First-principles data

monoclinic Am2TaVO6 in P21/c, no. 14
functional: r2SCAN+U
N_6d(EF) of Am in states/(eV·Am atom): 0.043
N_5f(EF) of Am in states/(eV·Am atom): 3.41
N_5d(EF) of Ta in states/(eV·Ta atom): 0.064
N_3d(EF) of V in states/(eV·V atom): 0.047
N_2p(EF) of O in states/(eV·O atom): 0.073

cubic TiNbMnFe in F-43m, no. 216
functional: r²SCAN
N_3d(EF) of Ti in states/(eV·Ti atom): 0.22
N_4d(EF) of Nb in states/(eV·Nb atom): 0.18
N_3d(EF) of Mn in states/(eV·Mn atom): 0.25
N_3d(EF) of Fe in states/(eV·Fe atom): 0.16